First-principles data

* Ca8Mg2Ga in C2/m: r2SCAN magnesium site moment 0.06 Bohr magnetons, gallium site moment 0.09 Bohr magnetons
* BaCuSi4O10 in P4/ncc: r2SCAN copper site moment 0.71 Bohr magnetons
* HfMnRh2 in Fm-3m: r2SCAN hafnium site moment -0.03 Bohr magnetons, manganese site moment 4.10 Bohr magnetons, rhodium site moment 0.40 Bohr magnetons
* Rb3UI2Cl6 in C2/m: r2SCAN+U uranium site moment 1.17 Bohr magnetons
* Co2Ti3W(PO4)6 in R3: r2SCAN+U tungsten site moment -1.41 Bohr magnetons
* EuAgP in P63/mmc: r2SCAN europium site moment 6.86 Bohr magnetons, phosphorus site moment -0.06 Bohr magnetons
* CdGaWO5 in C2/c: r2SCAN+U tungsten site moment 0.45 Bohr magnetons
* Hf2RhAl3 in P63/mmc: r2SCAN hafnium site moment 0.37 Bohr magnetons, rhodium site moment 0.16 Bohr magnetons
* Hf4NiGa in P4/mcc: r2SCAN hafnium site moment 0.06 Bohr magnetons
* K2Ag2NiCl6 in C2/m: r2SCAN+U+rVV10 nickel site moment 1.70 Bohr magnetons
* BaMnAsO6 in P312: r2SCAN+U manganese site moment 2.41 Bohr magnetons, oxygen site moment -0.12 Bohr magnetons
* Mn2CoAl in P4mm: r2SCAN cobalt site moment 1.45 Bohr magnetons
* Tl3Cr2ZrSe6 in C2/m: r2SCAN+rVV10 chromium site moment 3.12 Bohr magnetons, zirconium site moment 0.06 Bohr magnetons
* EuNiO3 in Pnma: r2SCAN+U europium site moment 6.01 Bohr magnetons, nickel site moment 1.16 Bohr magnetons
* Fe5Pd6Au in Immm: r2SCAN gold site moment 0.07 Bohr magnetons
* Mn2Co3Ge in P-3m1: r2SCAN germanium site moment -0.06 Bohr magnetons
* RbEuI3 in Cmcm: r2SCAN+rVV10 europium site moment 6.93 Bohr magnetons
* CsFePuS3 in P21/m: r2SCAN+rVV10 iron site moment -3.24 Bohr magnetons, plutonium site moment 4.59 Bohr magnetons
* TiV3O8 in Cc: r2SCAN+U titanium site moment 0.05 Bohr magnetons
* Sr6InGa in I4/mmm: r2SCAN gallium site moment -0.06 Bohr magnetons
* Rb2PuBr4 in C2/m: r2SCAN+rVV10 plutonium site moment 5.46 Bohr magnetons
* ScCo5 in F-43m: r2SCAN scandium site moment -0.40 Bohr magnetons
* Fr4NaCd3F12 in Im-3m: r2SCAN cadmium site moment 0.07 Bohr magnetons
* KNaNpCl6 in P-31c: r2SCAN+U neptunium site moment 2.88 Bohr magnetons
* TiTaFe2 in P4/mmm: r2SCAN titanium site moment -0.67 Bohr magnetons, tantalum site moment -0.38 Bohr magnetons, iron site moment 1.41 Bohr magnetons
* ScCrAsO6 in P42nm: r2SCAN+U chromium site moment 1.80 Bohr magnetons
* YAm4N5 in I4/m: r2SCAN yttrium site moment 0.07 Bohr magnetons, americium site moment 5.56 Bohr magnetons
* CsCrPuS3 in Cmcm: r2SCAN+rVV10 chromium site moment 3.31 Bohr magnetons, plutonium site moment 4.68 Bohr magnetons
* RuPd3Pt12 in P4/mmm: r2SCAN ruthenium site moment 1.75 Bohr magnetons
* Li2FeSi4O10 in P-1: r2SCAN+U iron site moment 3.37 Bohr magnetons
* Ba12SrAg5 in Immm: r2SCAN strontium site moment -0.14 Bohr magnetons
* InRuF6 in R-3: r2SCAN ruthenium site moment 0.66 Bohr magnetons